Simulation summary

HSE06 gives a F–P defect pair (F$_{C}$–P$_{C}$) in 4H-carborundum (space group P6$_3$mc) (remark: F_C–P_C(+4) may not be converged) a net spin moment (charge +4) of 0 μB.